Task: estimate the r2SCAN+U result for Pd₄Cu₃BaO₁₂ (space group Im3̄).
Answer: magnetisation 0.16 T and spin polarisation at Fermi level 72 %

Task: estimate the r²SCAN result for Sr5V3O12(O2) (space group P63/m).
Answer: magnetisation 0.036 T

Q: What does r²SCAN give for ZnTiZr₂N (space group P4/mmm)?
A: The magnetisation is 0.13 T and the spin polarisation at Fermi level is -28 %.

Task: estimate the r²SCAN result for ZnPt₄Co (space group P4/mmm).
Answer: magnetisation 0.38 T and spin polarisation at Fermi level -39 %

Task: estimate the r2SCAN+U result for V2O3F (space group Amm2).
Answer: magnetisation 0.55 T

Q: What does r²SCAN give for GaLa₈Ge₅ (space group I4̄)?
A: The magnetisation is 0.016 T and the spin polarisation at Fermi level is -29 %.

Task: estimate the r²SCAN result for V₄YGd₃O₁₆ (space group C222).
Answer: magnetisation 0.25 T

Q: What does r²SCAN give for RbCdBe2F8 (space group C2/m)?
A: The magnetisation is 0.075 T.

Q: What does r²SCAN give for Co₅ZrSc₄ (space group P4/mmm)?
A: The magnetisation is 0.13 T and the spin polarisation at Fermi level is 31 %.

Q: What does r²SCAN give for RbMnTc2O8 (space group P-3)?
A: The magnetisation is 0.23 T and the spin polarisation at Fermi level is -100 %.

Task: estimate the r²SCAN result for AgPtBa₅ (space group P2₁/m).
Answer: magnetisation 0.015 T and spin polarisation at Fermi level 0.0 %

Task: estimate the r²SCAN result for NiPtCu (space group I4mm).
Answer: magnetisation 0.29 T and spin polarisation at Fermi level -60 %

Task: estimate the r²SCAN result for Al₂ZnBa₂ (space group Immm).
Answer: magnetisation 0.052 T and spin polarisation at Fermi level 5 %

Q: What does r²SCAN give for AuPd₂Fe (space group P4/mmm)?
A: The magnetisation is 0.75 T and the spin polarisation at Fermi level is -40 %.

Task: estimate the r²SCAN result for PtNi₂ (space group Cmcm).
Answer: magnetisation 0.63 T and spin polarisation at Fermi level -75 %

Task: estimate the r²SCAN result for AcMg₃Cs₂F₁₂ (space group R3̄m).
Answer: magnetisation 0.040 T and spin polarisation at Fermi level -100 %